DFT results

| compound | space group | method | Zr-projected mean phonon frequency [1/cm] | Se-projected mean phonon frequency [1/cm] | S-projected mean phonon frequency [1/cm] |
|---|---|---|---|---|---|
| Zr2Se3S | Pmn21 | r2SCAN+rVV10 | 150 | 149 | 246 |